Computed values

KCaCrO$_{4}$ (P2$_{1}$/m, no. 11) was studied in HSE06, where its calculated minimum vertical gap between the valence and conduction bands equals 2.26 eV. Within r2SCAN+U, MnSnO$_{4}$ (Cmmm, no. 65) (T = 600 K) is found to have a cutoff frequency for 50% of the phonon heat transport in 100 nm grains of 147 cm-1 and a cutoff frequency for 90% of the phonon heat transport in 100 nm grains of 356 cm-1. The (001) surface of Mg2HgZn2Se5 (I-4m2) was studied in r2SCAN+rVV10 (remark: may be polar), where its surface energy σ equals 1.48 J/m². Rh$_{18}$Zn$_{11}$B$_{8}$ (P4/mbm, no. 127) was studied in r²SCAN, where its H adsorption energy (r2SCAN) equals -0.55 eV. SrYCuS$_{3}$ (Pnma, no. 62) (T = 600 K) was studied in r²SCAN, where its upper cut-off frequency enclosing 50% of the integrated spectral thermal conductivity κ(ω) equals 53 cm-1 and its upper cut-off frequency enclosing 90% of the integrated spectral thermal conductivity κ(ω) equals 142 cm-1. TaPd$_{2}$Pt (P4/mmm, no. 123) was studied in PBEsol+DMFT, where its largest persistent d-electron local moment in the paramagnet equals 0.034 μB, its largest instantaneous d-shell moment m$_{inst}$ equals 0.781 μB and its quasiparticle mass enhancement equals 1.012. Within HSE06, NiSnO3 (R3c) is found to have a high-frequency dielectric constant of 4.28, a RI of 2.07, an optical anisotropy Δn of 0.022, a reflectance in the transparent region below the gap of 0.121 and an electronic polarizability of 6.88 Å³ per formula unit. Fe3Co2Ni5 (P2/m) was studied in PBEsol, where its E$_{form}$ equals -0.03 eV per atom.